DFT-PBEsol run on TaNb8 (space group I4/mmm, #139) finished: unit cell volume = 316.1 Å³, number of atoms in the cell = 18
DFT (r2SCAN) run on LuAuP2 (space group P4/nmm, #129) finished: unit cell volume = 144.3 Å³, number of atoms in the cell = 8
DFT (r2SCAN) run on FeNb11O12 (space group I4/mmm) finished: unit cell volume (Z = 2) = 593.3 Å³
DFT (r2SCAN) run on Y5Mg4Hf (space group P4/mmm) finished: unit cell volume = 275.7 Å³, number of formula units Z = 1
DFT-PBEsol run on Ga5AlN5As (space group P3m1, #156) finished: unit cell volume = 153.8 Å³, number of formula units Z = 1
PET-OMAD-S (machine-learned potential) run on KInSe2 (space group I4/mcm, #140) finished: unit cell volume = 442.2 Å³, number of formula units Z = 4
hybrid DFT (HSE06) run on Na2CN2 (space group C2/m) finished: unit cell volume (Z = 2) = 131.0 Å³
DFT (r2SCAN) run on MgBeF4 (space group Cmcm, #63) finished: unit cell volume (Z = 4) = 269.3 Å³